rev-vdW-DF2 gives tetragonal CaAl2Sb (P4/mmm, no. 123) a unit-cell volume of 90.31 Å³ and a number of formula units Z of 1. GGA-PBEsol predicts that orthorhombic Gd3La3Ga2O10 (Fmm2, no. 42) has a volume of the unit cell (Z = 4) of 1048 Å³ and a volume per atom of 14.56 Å³. MACE-MPA-0 (machine-learned potential) gives tetragonal Zr2TiNbGe2 (P-4m2, no. 115) a conventional cell volume (6 atoms) of 110.6 Å³. r²SCAN gives hexagonal Mg4Pt2InAl (P-6m2, no. 187) a unit cell volume of 149.6 Å³, a number of formula units Z of 1 and a volume per atom of 18.70 Å³.